DFT results

Task: estimate the r²SCAN result for W4Nb4Ta (space group #139).
Answer: interband ε2 (0.5 eV) 87, interband ε2 (0.75 eV) 45, interband ε2 (1 eV) 38, interband ε2 (1.25 eV) 27, interband ε2 (1.5 eV) 23 and interband ε2 (2 eV) 23

Q: What does r2SCAN+rVV10 give for C13H22O2 (space group #9)?
A: The nearest neighbours (H–O) is 0.99 Å, the nearest neighbours (C–H) is 1.09 Å and the nearest neighbours (C–C) is 1.34 Å.

Q: What does r2SCAN with spin–orbit coupling give for holes in BaSrO4 (space group #12)?
A: The Seebeck coefficient at 600 K (doping 1e+18 per cm³) is 820 μV/K, the Seebeck coefficient at 600 K (doping 1e+19 per cm³) is 622 μV/K, the Seebeck coefficient at 600 K (doping 1e+20 per cm³) is 424 μV/K and the Seebeck coefficient at 600 K (doping 1e+21 per cm³) is 237 μV/K.

Q: What does r²SCAN give for GaPtMg2Ba (space group #123)?
A: The states at the Fermi level per eV per atom of its element (Ba 5d) is 0.64, the states at the Fermi level per eV per atom of its element (Pt 5d) is 0.15, the states at the Fermi level per eV per atom of its element (Ga 4s) is 0.015 and the states at the Fermi level per eV per atom of its element (Ga 4p) is 0.28.

Q: What does r²SCAN give for Zn2La8Ge (space group #12)?
A: The resistivity times mean free path along worst axis is 32.6 ×10⁻¹⁶ Ω m².

Q: What does r²SCAN give for GdRuSi (space group P4/nmm)?
A: The plasma frequency is 3.41 eV, the rms Fermi velocity is 4.26 ×10⁵ m/s, the resistivity times mean free path is 19.4 ×10⁻¹⁶ Ω m², the lowest plasma frequency is 3.12 eV, the highest plasma frequency is 3.55 eV and the resistivity times mean free path along best axis is 17.7 ×10⁻¹⁶ Ω m².

Task: estimate the mBEEF result for HfFe2B2 (space group I4/mmm).
Answer: volume 10.2 Å³/atom

Q: What does r²SCAN give for InNb4C2N (space group #187)?
A: The interband ε2 (3 eV) is 17 and the interband ε2 (5 eV) is 12.